monoclinic Zn11RuHf (space group C2/m) by DFT (r2SCAN) => Fermi-level density of states g(E_F) in the presence of SOC 0.37 per eV per atom, cohesive energy per atom with spin-orbit coupling (SOC) 2.29 eV/atom
tetragonal PtScCa (space group P4/nmm) by DFT (r2SCAN) => Fermi-level density of states g(E_F) in the presence of SOC 1.00 per eV per atom, cohesive energy per atom with spin-orbit coupling (SOC) 4.67 eV/atom